DFT results

With r2SCAN+U, we obtain for Mg$_2$ZnMnO$_4$ (space group I$\bar{4}$2m, No. 121) (absolute temperature 300 K) a phononic part of the thermal conductivity of 38 W/(m K), an isotopically pure κ$_{ph}$ of 40 W/(m K), a κ$_{lat}$ (grain size 100 nm) of 20 W/(m K), a thermal diffusivity of the lattice of 14 mm²/s, a constant-volume heat capacity of 2.61 MJ/(m³ K) and a heat-capacity-weighted anharmonic linewidth-to-frequency ratio in percent of 0.78. Calculations on ScSiSe$_3$ (space group R$\bar{3}$, No. 148) (absolute temperature 300 K) with r2SCAN+rVV10 yield a phononic part of the thermal conductivity of 7.7 W/(m K), an isotopically pure κ$_{ph}$ of 8.0 W/(m K), a κ$_{lat}$ (grain size 100 nm) of 4.3 W/(m K), a thermal diffusivity of the lattice of 5.0 mm²/s, a constant-volume heat capacity of 1.55 MJ/(m³ K) and a heat-capacity-weighted anharmonic linewidth-to-frequency ratio in percent of 0.93. Calculations on Sr$_4$Mn$_3$O$_8$Cl$_2$ (space group I4/mmm, No. 139) (absolute temperature 300 K) with r2SCAN+U+rVV10 yield an a-axis lattice thermal conductivity of 7.0 W/(m K), a phonon thermal conductivity along b of 7.0 W/(m K) and a c-axis lattice thermal conductivity of 1.6 W/(m K). Calculations on SmBi$_2$O$_4$Cl (space group P4/mmm, No. 123) (absolute temperature 300 K) with r²SCAN yield an a-axis lattice thermal conductivity of 8.9 W/(m K), a phonon thermal conductivity along b of 8.9 W/(m K) and a c-axis lattice thermal conductivity of 1.2 W/(m K). With r2SCAN+rVV10, we obtain for KPdPS4 (space group P42/mnm) (at 300 K) an a-axis lattice thermal conductivity of 1.5 W/(m K), a phonon thermal conductivity along b of 1.5 W/(m K) and a c-axis lattice thermal conductivity of 0.37 W/(m K). With r2SCAN+U, we obtain for MnOF (space group P41212) (at 300 K) a phononic part of the thermal conductivity of 12 W/(m K), an isotopically pure κ$_{ph}$ of 12 W/(m K), a κ$_{lat}$ (grain size 100 nm) of 8.6 W/(m K), a thermal diffusivity of the lattice of 3.9 mm²/s, a constant-volume heat capacity of 3.05 MJ/(m³ K) and a heat-capacity-weighted anharmonic linewidth-to-frequency ratio in percent of 1.6. Calculations on NaScSi$_2$O$_6$ (space group C2/c, No. 15) (absolute temperature 300 K) with r²SCAN yield a phononic part of the thermal conductivity of 4.9 W/(m K), an isotopically pure κ$_{ph}$ of 4.9 W/(m K), a κ$_{lat}$ (grain size 100 nm) of 3.8 W/(m K), a thermal diffusivity of the lattice of 2.0 mm²/s, a constant-volume heat capacity of 2.44 MJ/(m³ K) and a heat-capacity-weighted anharmonic linewidth-to-frequency ratio in percent of 2.1. With r²SCAN, we obtain for LiTaTeO$_6$ (space group R3, No. 146) (absolute temperature 300 K) a phononic part of the thermal conductivity of 14 W/(m K), an isotopically pure κ$_{ph}$ of 14 W/(m K), a κ$_{lat}$ (grain size 100 nm) of 8.7 W/(m K), a thermal diffusivity of the lattice of 5.1 mm²/s, a constant-volume heat capacity of 2.68 MJ/(m³ K) and a heat-capacity-weighted anharmonic linewidth-to-frequency ratio in percent of 1.5. With r²SCAN, we obtain for Bi$_2$SiO$_5$ (space group C2/c, No. 15) (absolute temperature 300 K) a phononic part of the thermal conductivity of 1.2 W/(m K), an isotopically pure κ$_{ph}$ of 1.2 W/(m K), a κ$_{lat}$ (grain size 100 nm) of 1.1 W/(m K), a thermal diffusivity of the lattice of 0.54 mm²/s, a constant-volume heat capacity of 2.16 MJ/(m³ K) and a heat-capacity-weighted anharmonic linewidth-to-frequency ratio in percent of 7.4. With r2SCAN+U, we obtain for NiPtF6 (space group P-31c) (at 600 K) an a-axis lattice thermal conductivity of 3.6 W/(m K), a phonon thermal conductivity along b of 3.6 W/(m K) and a c-axis lattice thermal conductivity of 4.7 W/(m K). Calculations on RbEuO$_2$ (space group R$\bar{3}$m, No. 166) (absolute temperature 300 K) with r²SCAN yield a phononic part of the thermal conductivity of 6.9 W/(m K), an isotopically pure κ$_{ph}$ of 6.9 W/(m K), a κ$_{lat}$ (grain size 100 nm) of 5.2 W/(m K), a thermal diffusivity of the lattice of 3.3 mm²/s, a constant-volume heat capacity of 2.08 MJ/(m³ K) and a heat-capacity-weighted anharmonic linewidth-to-frequency ratio in percent of 1.9. With r2SCAN+rVV10, we obtain for Cs$_6$CaS$_4$ (space group P6$_3$mc, No. 186) (absolute temperature 300 K) an a-axis lattice thermal conductivity of 0.48 W/(m K), a phonon thermal conductivity along b of 0.48 W/(m K) and a c-axis lattice thermal conductivity of 0.45 W/(m K). Calculations on Ag2MnSnS4 (space group I-42m) (at 300 K) with r²SCAN yield an a-axis lattice thermal conductivity of 1.1 W/(m K), a phonon thermal conductivity along b of 1.1 W/(m K) and a c-axis lattice thermal conductivity of 0.68 W/(m K). Calculations on FeGeF$_6$ (space group P$\bar{1}$, No. 2) (absolute temperature 300 K) with r2SCAN+U yield an a-axis lattice thermal conductivity of 4.1 W/(m K), a phonon thermal conductivity along b of 4.1 W/(m K) and a c-axis lattice thermal conductivity of 4.9 W/(m K). Calculations on delafossite AgCrO$_2$ (absolute temperature 300 K) with r2SCAN+U yield a phononic part of the thermal conductivity of 52 W/(m K), an isotopically pure κ$_{ph}$ of 53 W/(m K), a κ$_{lat}$ (grain size 100 nm) of 29 W/(m K), a thermal diffusivity of the lattice of 20 mm²/s, a constant-volume heat capacity of 2.64 MJ/(m³ K) and a heat-capacity-weighted anharmonic linewidth-to-frequency ratio in percent of 0.59. Calculations on Ba7Ti2Ta4O21 (space group R-3m) (at 300 K) with r²SCAN yield an a-axis lattice thermal conductivity of 3.7 W/(m K), a phonon thermal conductivity along b of 3.7 W/(m K) and a c-axis lattice thermal conductivity of 2.7 W/(m K). Calculations on AgScSi$_2$O$_6$ (space group C2/c, No. 15) (absolute temperature 600 K) with r²SCAN yield a phononic part of the thermal conductivity of 2.0 W/(m K), an isotopically pure κ$_{ph}$ of 2.0 W/(m K), a κ$_{lat}$ (grain size 100 nm) of 1.9 W/(m K), a thermal diffusivity of the lattice of 0.64 mm²/s, a constant-volume heat capacity of 3.12 MJ/(m³ K) and a heat-capacity-weighted anharmonic linewidth-to-frequency ratio in percent of 4.6. With r²SCAN, we obtain for Na$_4$B$_2$O$_5$ (space group C2/c, No. 15) (absolute temperature 300 K) a phononic part of the thermal conductivity of 2.1 W/(m K), an isotopically pure κ$_{ph}$ of 2.1 W/(m K), a κ$_{lat}$ (grain size 100 nm) of 1.9 W/(m K), a thermal diffusivity of the lattice of 0.80 mm²/s, a constant-volume heat capacity of 2.61 MJ/(m³ K) and a heat-capacity-weighted anharmonic linewidth-to-frequency ratio in percent of 4.1. With r²SCAN, we obtain for defect chalcopyrite HgAl$_2$S$_4$ (absolute temperature 300 K) a phononic part of the thermal conductivity of 2.8 W/(m K), an isotopically pure κ$_{ph}$ of 2.8 W/(m K), a κ$_{lat}$ (grain size 100 nm) of 1.6 W/(m K), a thermal diffusivity of the lattice of 1.8 mm²/s, a constant-volume heat capacity of 1.57 MJ/(m³ K) and a heat-capacity-weighted anharmonic linewidth-to-frequency ratio in percent of 2.2. With r²SCAN, we obtain for TbOCl (space group P4/nmm) (at 600 K) an a-axis lattice thermal conductivity of 3.8 W/(m K), a phonon thermal conductivity along b of 3.8 W/(m K) and a c-axis lattice thermal conductivity of 0.84 W/(m K). Calculations on Pd3P2S8 (space group P-3m1) (at 300 K) with r2SCAN+rVV10 yield an a-axis lattice thermal conductivity of 3.0 W/(m K), a phonon thermal conductivity along b of 3.0 W/(m K) and a c-axis lattice thermal conductivity of 2.4 W/(m K).